Computed values

Pt3Cu3Al2 [Pmmm] by HSE06 → DOS near EF (about ±0.2 eV) 0.183 states/eV per atom
Hg3ZrSe2F6 [P-3m1] by r2SCAN → electron band mass 0.70 m0
La2Ag5Zn5 [Pmmm] by r2SCAN → plasma energy ħω_p 4.34 eV, root-mean-square Fermi velocity 5.25 ×10⁵ m/s, resistivity–mean free path product (ρλ) 14.7 ×10⁻¹⁶ Ω m², minimum plasma energy ħω_p 3.35 eV, ωp,max 5.78 eV, resistivity–mean free path product along the best axis 8.77 ×10⁻¹⁶ Ω m²
Sr6Te3SeS2 [C2/m], holes by r2SCAN + spin-orbit coupling → highest power factor normalised by the relaxation time at 300 K 2.9 ×10¹⁰ W/(m K² s), highest power factor normalised by the relaxation time at 600 K 9.8 ×10¹⁰ W/(m K² s), highest power factor normalised by the relaxation time at 900 K 18 ×10¹⁰ W/(m K² s)
LaInGeS4 [P21] by r2SCAN+rVV10 (remark: without LO-TO splitting) → top zone-centre optical mode 404 cm-1
Sr2MgPt4Ge3 [P-4m2] by r2SCAN → calculated electronic band gap 0.00 eV
Na2CaCoO4 [I-4] by r2SCAN+U shifted to the HSE06 gap → RI (long-wavelength limit) 2.00, high-frequency relative permittivity 4.00, index of refraction at 589 nm 2.13, optical birefringence (λ → ∞) 0.400, birefringence value (Δn) at λ = 589 nm 0.503, Vd 8.2
Ca2Ag3AsO6 [C2/m] by r2SCAN → valence-band hole effective mass at an angle of 11° to c 0.93 m0, b-axis hole effective mass 1.9 m0, mh* (11° from a*) 5.1 m0